Simulation summary

strontium digermanide (SrGe2) [P6/mmm]
functional: RPBE
electronic density of states near the Fermi level (within about 0.2 eV): 0.445 states/eV per atom
average vF: 7.402 10⁵ m/s

H4ScV [I41/amd]
functional: r²SCAN
maximum local magnetic moment: 1.41 μ_B
net magnetization: 0.46 T
absolute DOS spin polarization at EF: 22 %
energy by which FM order is favored over the best competing order: 67 meV per magnetic atom

Hf5Os3 [P63/mcm]
functional: PBE
density ρ: 15.98 g/cm³
cohesion energy: 7.56 eV atom⁻¹
electronic density of states at the Fermi level N(EF): 0.67 per eV per atom

BGaP2 [P-4m2]
functional: r2SCAN+D3(BJ)
computed energy band gap: 0.63 eV